crystal; symmetry; method; remark; result
CaCdBe6S8; P-42m; DFT-PBE; -; cell volume V (16 atoms) 282.5 Å³
Sn₁₅C; Amm2; SevenNet-0 (machine-learned potential); -; conventional cell volume (Z = 2) 1081 Å³
Sn₃O₅Te; P6̄2m; r²SCAN+rVV10; -; conventional cell volume (18 atoms) 372.1 Å³
FeN2; Pnnm; DFT-r2SCAN; doubtful: it relaxed to a cell whose proportions differ from the given one's by over 8%; "cell volume (Z = 2) 48.66 Å³; volume per atom 8.110 Å³"
In₂C; P6₃/mmc; PBEsol+D3(BJ); -; unit cell volume (Z = 2) 107.5 Å³
SrSnN₂; P6₃/mmc; DFT-r2SCAN; -; "volume of the unit cell 114.4 Å³; number of atoms in the cell 8; volume per atom 14.30 Å³"
LuMn6Ge6; P6/mmm; DFT-PBE; -; cell volume (13 atoms) 187.2 Å³
Ba₂ZnAl₇; P4̄m2; DFT (LDA); -; "volume of the conventional unit cell 220.9 Å³; number of atoms in the cell 10"
Ru₄Si₃Ge; R3; MACE-MPA-0 (machine-learned potential); -; "unit-cell volume (hexagonal axes) 325.3 Å³; number of atoms in the cell 24"
Al₂PSb; R3m; optB86b-vdW; -; "volume of the conventional unit cell (hexagonal axes) 299.5 Å³; number of formula units Z 3; volume per atom 24.96 Å³"
orthopyroxene MnGeO₃; -; DFT-r2SCAN; -; "unit cell volume 979.2 Å³; number of formula units Z 16"
Y₃Ir₂NiAl₃; P6̄2m; DFT-PBEsol; -; "volume of the unit cell 164.1 Å³; number of atoms in the cell 9"
HBO2; Pna21; r²SCAN+rVV10; -; unit cell volume (16 atoms) 106.7 Å³
Hf2Zn2Ga; P4/mbm; DFT-PBEsol; -; "cell volume V 170.6 Å³; number of formula units Z 2"
AgSbP₂Se₆; R3; r²SCAN+rVV10; -; conventional cell volume (hexagonal axes, 30 atoms) 758.4 Å³
Ba₂ZnO₂Br₂; I4/mmm; DFT-r2SCAN; -; "cell volume V 310.8 Å³; number of formula units Z 2"
Cd₂HgSSe₂; Cmc2₁; Stillinger-Weber (force field); -; "volume of the unit cell 643.7 Å³; number of formula units Z 4; volume per atom 26.82 Å³"
C40 TaGe₂; -; DFT-PBEsol; -; "unit cell volume 142.3 Å³; number of formula units Z 3; volume per atom 15.81 Å³"
Au3In; Pmm2; DFT-PBEsol; -; "volume of the unit cell (Z = 1) 72.51 Å³; volume per atom 18.13 Å³"
Na₂AlGaS₃Te; P1; DFT (LDA); -; "cell volume V 189.9 Å³; number of formula units Z 1"
NbSiC2; P63mc; PET-OMat-S (machine-learned potential); -; cell volume (8 atoms) 99.63 Å³
BaGa3SbO5; P-1; DFT-r2SCAN; -; "unit cell volume (40 atoms) 695.6 Å³; volume per atom 17.39 Å³"
NaNiO₂; Pmmn; CHGNet 0.3.0 (machine-learned potential); -; "unit cell volume 82.73 Å³; number of formula units Z 2"
Ba₂Sr₂Zr₃O₈Se₂; I4/mmm; DFT-r2SCAN; -; unit cell volume (34 atoms) 585.8 Å³
CdP₄; P2₁/c; DFT-PBEsol; -; "unit cell volume 201.0 Å³; number of atoms in the cell 10"
BaCoMn₂O₆; C2/m; PBE+U; -; cell volume (40 atoms) 470.8 Å³
rutile VO2; P42/mnm; PBE+U; -; "volume of the unit cell 61.36 Å³; number of formula units Z 2; volume per atom 10.23 Å³"
RhSCl; P3m1; DFT-r2SCAN; -; cell volume (3 atoms) 61.26 Å³
Cd3Zn3S4Se2; P3m1; DFT-r2SCAN; -; "unit cell volume 282.0 Å³; number of formula units Z 1; volume per atom 23.50 Å³"
CdZn₃S₂Se₂; Cmm2; DFT-PBEsol; -; cell volume V (16 atoms) 353.8 Å³
NaLiZnO2; P3m1; DFT-r2SCAN; -; conventional cell volume (Z = 1) 53.50 Å³
NbMo2O8; P21/m; r²SCAN+rVV10; -; unit cell volume (44 atoms) 566.7 Å³